{"compound": "Ta₂CrSi₆", "space_group": "C222, orthorhombic", "method": "r2SCAN", "second-order elastic constant C44 [GPa]": 146, "second-order elastic constant C55 [GPa]": 146, "second-order elastic constant C66 [GPa]": 164}